r²SCAN gives Ni₅Pt₄ (space group I4/mmm, No. 139) a log moment slope with log volume of 0.87 and a hydrostatic bulk modulus of 232 GPa. r²SCAN gives Co₆InAs₄ (space group P-6m2, No. 187) a log moment slope with log volume of 4.22 and a hydrostatic bulk modulus of 145 GPa. r²SCAN gives Ba₆Ga₃O (space group P2₁, No. 4) a log moment slope with log volume of 0.52 and a hydrostatic bulk modulus of 16.0 GPa. r²SCAN gives Zr₃TaCo₈ (space group R3m, No. 160) a log moment slope with log volume of 1.70 and a hydrostatic bulk modulus of 181 GPa. r²SCAN gives BaFe2C2 (space group I4/mmm) a log moment slope with log volume of 3.11 and a hydrostatic bulk modulus of 97.6 GPa. r²SCAN predicts that Hf₂Mo₃Cr (space group R-3m, No. 166) has a log moment slope with log volume of 4.49 and a hydrostatic bulk modulus of 178 GPa. r2SCAN+rVV10 gives TiV₂Se₄S₂ (space group P3m1, No. 156) a log moment slope with log volume of 0.35 and a hydrostatic bulk modulus of 30.7 GPa. r²SCAN predicts that Y5S4 (space group R-3m) has a log moment slope with log volume of 0.92 and a hydrostatic bulk modulus of 84.2 GPa. r²SCAN gives Y₂ZrInO (space group P4/mmm, No. 123) a log moment slope with log volume of 4.09 and a hydrostatic bulk modulus of 91.9 GPa. r²SCAN gives ZnInF₆ (space group R-3, No. 148) a log moment slope with log volume of 0.02 and a hydrostatic bulk modulus of 22.8 GPa. r²SCAN gives Y₂Co₄Si₃P (space group P4mm, No. 99) a log moment slope with log volume of 3.32 and a hydrostatic bulk modulus of 154 GPa. r²SCAN gives CrV₃Se₆ (space group P-1, No. 2) a log moment slope with log volume of 0.52 and a hydrostatic bulk modulus of 60.5 GPa. r²SCAN predicts that Fe₂PtGa (space group F-43m, No. 216) has a log moment slope with log volume of 0.67 and a hydrostatic bulk modulus of 180 GPa. r²SCAN gives ScCoPtAl (space group F-43m, No. 216) a log moment slope with log volume of 0.96 and a hydrostatic bulk modulus of 150 GPa. r²SCAN predicts that Eu₃Rh (space group Pnma, No. 62) has a log moment slope with log volume of 0.01 and a hydrostatic bulk modulus of 30.1 GPa. r²SCAN gives La3Zn2Al (space group P4/mmm) a log moment slope with log volume of 5.53 and a hydrostatic bulk modulus of 48.1 GPa. r²SCAN gives Ca₂LaNi (space group Cmcm, No. 63) a log moment slope with log volume of -0.58. r²SCAN gives VCrNiPt (space group Pmmm, No. 47) a log moment slope with log volume of 2.18 and a hydrostatic bulk modulus of 178 GPa. r²SCAN gives Cr3Ru (space group P4/mmm) a log moment slope with log volume of 3.17 and a hydrostatic bulk modulus of 115 GPa. r²SCAN predicts that ZrTiPd₂ (space group P2₁/m, No. 11) has a log moment slope with log volume of 1.77 and a hydrostatic bulk modulus of 140 GPa. r²SCAN predicts that SrCoPdAs2 (space group I-4m2) has a log moment slope with log volume of 0.68 and a hydrostatic bulk modulus of 63.6 GPa. r²SCAN gives Sr2PtRuO6 (space group C2/m) a log moment slope with log volume of 0.65 and a hydrostatic bulk modulus of 124 GPa. r²SCAN predicts that Ti3Te (space group I-4) has a log moment slope with log volume of 4.72 and a hydrostatic bulk modulus of 116 GPa. r²SCAN predicts that CrRh₅Ga₄ (space group Pmmm, No. 47) has a log moment slope with log volume of 1.01 and a hydrostatic bulk modulus of 200 GPa.